Calculated properties

## SnPdAu (Imm2, No. 44)
PBEsol results
formation enthalpy: -0.22 eV per atom

## CoSi (111) on a K2Se (111) substrate
r2SCAN+rVV10 results
remark: this method failed a lab check: work of separation
W_sep: 0.518 J/m^2

## BeCd3Te4 (I-42m, No. 121)
r2SCAN+rVV10 shifted to the HSE06 gap results
long-wavelength refractive index: 2.68
ε∞: 7.21
refractive index at 589 nm: 3.05
static electronic birefringence: 0.024
Δn at 589 nm: 0.070
direct absorption onset at α = 1 μm⁻¹: 2.12 eV

## Cd6TiO8 (Fm-3m)
r2SCAN results
E_above_hull: 52 meV/atom
atomisation energy per atom: 3.89 eV per atom
density: 7.02 g/cm3

## CdDyCsTe3 (Cmcm, No. 63), at 300 K
r2SCAN+rVV10 results
κ_lat (a axis): 1.6 W m⁻¹ K⁻¹
b-axis lattice thermal conductivity: 0.46 W m⁻¹ K⁻¹
lattice thermal conductivity along the c axis: 1.1 W m⁻¹ K⁻¹

## Cs6H4S (Cmcm, No. 63)
r2SCAN+rVV10 shifted to the HSE06 gap results
refractive index n along [100] at λ = 589 nm: 1.87
n (E ∥ b, λ = 589 nm): 1.87
real part of the refractive index for E ∥ c at 589 nm: 1.86

## WO3 (P212121), electrons
HSE06 with spin–orbit coupling results
Seebeck coefficient α for a doping density of 1e+18/cm³ at 900 K: -694 μV/K
Seebeck coefficient α for a doping density of 1e+19/cm³ at 900 K: -496 μV/K
Seebeck coefficient α for a doping density of 1e+20/cm³ at 900 K: -300 μV/K
Seebeck coefficient α for a doping density of 1e+21/cm³ at 900 K: -125 μV/K

## SrIrCoB2 (I-4m2)
PBEsol results
elastic tensor component C33: 140.5 GPa
elastic tensor component C44: 43.37 GPa
polycrystalline Poisson's ratio ν (Hill average): 0.225
aggregate compressional wave velocity VP: 4.942 km/s
polycrystalline transverse sound velocity: 2.943 km/s
Debye temperature from elastic wave velocities: 395.9 K

## Ge2S3H2 (R-3)
r2SCAN results
theoretical Eg (direct): 3.007 eV

## rock-salt calcium oxide, Li_Ca center
r2SCAN with HSE06 band edges results
remark: further charges may be stable
ZPL energy for electron capture by the 0 charge state: 4.42 eV
relaxation energy E_rel (electron capture, initial charge 0): 0.89 eV
mean energy of the phonons coupled to electron capture by a center of charge 0: 52 meV
lower-bound estimate of the Huang–Rhys parameter S for electron trapping in charge state 0: 17.1
classical electron capture barrier ΔEb (initial charge 0): 3.48 eV
luminescence band maximum for radiative capture of an electron by the defect with charge 0: 3.53 eV

## GdNaCl4 (P-1, No. 2)
r2SCAN+rVV10 results
√⟨u_a²⟩ of Na at 298 K: 0.165 Å
root-mean-square displacement of sodium atoms along b at 298 K: 0.173 Å
u_rms of Na along c at 298 K: 0.154 Å
√⟨u_a²⟩ of Gd at 298 K: 0.113 Å
root-mean-square displacement of gadolinium atoms along b at 298 K: 0.109 Å
u_rms of Gd along c at 298 K: 0.113 Å

## Rb2TeO3 (C2/m)
r2SCAN shifted to the HSE06 gap results
long-wavelength refractive index: 1.70
ε∞: 2.87
refractive index at 589 nm: 1.73
static electronic birefringence: 0.082
Δn at 589 nm: 0.094
Abbe no.: 29